Computed values

Within r2SCAN meta-GGA, LiMnNi₄Ga₂ (space group Pmmm, #47) is found to have a volume of the conventional unit cell of 94.16 Å³, a number of formula units Z of 1 and a volume per atom of 11.77 Å³.
Within DFT (PBEsol), Rb₂ZrCl₂I₄ (space group C2/m, #12) is found to have a unit-cell volume of 660.9 Å³ and a number of atoms in the cell of 18.
CsKAuP (space group P2₁/m, #11) was studied in DFT (PBEsol), where its unit cell volume equals 243.6 Å³ and its number of atoms in the cell equals 8.
Within PET-OMATPES (a learned potential that was trained on r2SCAN), at its own relaxed structure and not DFT's, LaAl (space group Cmcm, #63) is found to have a unit cell volume (Z = 8) of 423.8 Å³ and a volume per atom of 26.49 Å³.
Within r2SCAN meta-GGA, HfPtIn (space group P6̄2m, #189) is found to have a unit-cell volume (9 atoms) of 172.8 Å³.
Within HSE06 hybrid DFT, Ca₂RuNiGe₂ (space group P4̄m2, #115) is found to have a cell volume of 117.8 Å³ and a number of formula units Z of 1.
RbTe (space group P6₃/mmc, #194) was studied in r2SCAN meta-GGA, where its unit cell volume (4 atoms) equals 185.6 Å³.
Within DFT (PBE), ScTaPd₂Pb₂ (space group R3m, #160) is found to have a unit-cell volume (hexagonal axes, Z = 3) of 394.5 Å³.
NaClF₆ (space group R3̄, #148) was studied in PET-MAD-S 1.6+D3(BJ) (machine-learned potential), where its unit cell volume (hexagonal axes) equals 292.2 Å³ and its number of formula units Z equals 3.
Within DFT (PBE), niobium monoarsenide (NbAs) (space group P6̄m2, #187) is found to have a unit cell volume of 35.43 Å³ and a number of atoms in the cell of 2.
Hf₂BN (space group Cmcm, #63) was studied in DFT (PBEsol), where its unit cell volume equals 193.3 Å³ and its number of formula units Z equals 4.
Within r2SCAN meta-GGA, spinel Y₂CdSe₄ is found to have a volume of the conventional unit cell of 1614 Å³ and a number of atoms in the cell of 56.
CrP₂O₇ (space group P2₁, #4) was studied in r2SCAN+U+rVV10, where its unit cell volume equals 242.2 Å³, its number of formula units Z equals 2 and its volume per atom equals 12.11 Å³.
Within r2SCAN meta-GGA, Ba₄PdIn (space group C2/c, #15) is found to have a volume of the conventional unit cell (Z = 4) of 1047 Å³ and a volume per atom of 43.63 Å³.
Within r2SCAN meta-GGA, boron(III) chloride (BCl₃) (space group P6₃/m, #176) is found to have a volume of the conventional unit cell (8 atoms) of 222.1 Å³.
CsPt4Al4 (space group I422) was studied in r2SCAN meta-GGA, where its unit cell volume equals 359.1 Å³ and its number of atoms in the cell equals 18.